DFT results

Calculations on Fe3Ta in Fm-3m with PBEsol yield a net magnetic moment per formula unit of 5.04 μB. Calculations on F6K2LiRu in I4/mmm with r2SCAN yield a net magnetic moment per formula unit of 0.00 μB. With HISS, we obtain for Cu5NiRh4 in P3m1 (remark: another spin order may be lower) a net magnetic moment per formula unit of 4.58 μB. Calculations on CCrNTi in Pmmm with r2SCAN yield a net magnetic moment per formula unit of 0.00 μB. Calculations on PPu2Sb in P4/mmm with optB88-vdW (remark: another spin order may be lower) yield a net magnetic moment per formula unit of 9.96 μB. Calculations on AlB4Mn in I-4m2 with r2SCAN yield a net magnetic moment per formula unit of 2.50 μB. Calculations on HfN4Zr3 in Pm-3m with r2SCAN yield a net magnetic moment per formula unit of 0.00 μB. With HSE06, we obtain for CaHNOSr2 in Pnma a net magnetic moment per formula unit of 0.00 μB.